Computed values

## triclinic Mg2MnMoO6 (No. 1)
r2SCAN+U and HSE06 results
static relative permittivity: 18.6

## brucite-type manganous hydroxide
r2SCAN+U+rVV10 and HSE06 results
static relative permittivity: 8.7

## triclinic MnNbO3 (No. 2)
r2SCAN+U and HSE06 results
static relative permittivity: 17.0

## Sc4InGaN6 (C2/m)
DFT-PBEsol results
static relative permittivity: 52.5

## MgIn2O4 (P21/m)
DFT-PBEsol results
static relative permittivity: 10.5

## monoclinic SrSnGeO5 (No. 15)
DFT (r2SCAN) results
static relative permittivity: 11.2

## tetragonal Ag2MgSnTe4 (No. 82)
r2SCAN and r2SCAN+rVV10 results
static relative permittivity: 11.3

## monoclinic Al3GaO4 (No. 5)
DFT-PBEsol results
static relative permittivity: 10.7